crystal & symmetry & theory & result \\
\hline
Ba$_{2}$O$_{6}$OsPb & P-1 & DFT (r2SCAN) & sizes of spin moments (with spin-orbit coupling, Os) 0.85 μB; net spin moment (with spin-orbit coupling) 1.90 μB per formula unit \\
CuPa$_{2}$RbS$_{5}$ & I4/mcm & DFT (r2SCAN) & sizes of spin moments (with spin-orbit coupling, Pa) 0.72 μB; net spin moment (with spin-orbit coupling) 1.83 μB per formula unit \\
KCaPuCl6 & P-31c & r2SCAN+rVV10 & sizes of spin moments (with spin-orbit coupling, Pu) 4.55 μB; net spin moment (with spin-orbit coupling) 4.86 μB per formula unit \\
Pd2Pt3 & I4/mmm & DFT (r2SCAN) & sizes of spin moments (with spin-orbit coupling, Pd) 0.00 μB; sizes of spin moments (with spin-orbit coupling, Pt) 0.00 μB; net spin moment (with spin-orbit coupling) 0.00 μB per formula unit \\
BaCoSn & P4/nmm & r2SCAN+rVV10 & sizes of spin moments (with spin-orbit coupling, Co) 1.82 μB \\
Br$_{6}$IrMn & P-31m & r2SCAN+U+rVV10 & sizes of spin moments (with spin-orbit coupling, Mn) 4.38 μB; sizes of spin moments (with spin-orbit coupling, Ir) 0.29 μB; net spin moment (with spin-orbit coupling) 4.11 μB per formula unit \\
Cs$_{2}$CuF$_{6}$Hg & I4/mmm & r2SCAN+U & sizes of spin moments (with spin-orbit coupling, Cu) 0.78 μB; net spin moment (with spin-orbit coupling) 1.00 μB per formula unit \\
FeRhI6 & P-31m & r2SCAN+U+rVV10 & sizes of spin moments (with spin-orbit coupling, Fe) 3.83 μB \\